Computed values

Compound	Symmetry	Functional	Remark	Highest optical phonon frequency at Γ [cm-1]	measured
K<sub>2</sub>PtAs<sub>2</sub>S<sub>6</sub>	P-3, trigonal	DFT (r2SCAN)	without LO-TO splitting	395	-
rock-salt lead monoselenide	-	PET-OMAD-S (machine-learned potential)	without LO-TO splitting	50	zone-centre TO phonon = 5.4 meV (far-infrared reflection)
NiAgCu<sub>2</sub>	P4/mmm, tetragonal	DFT (PBEsol)	without LO-TO splitting	248	-
WC-type niobium(III) nitride	P-6m2, hexagonal	optB88-vdW	without LO-TO splitting	508	-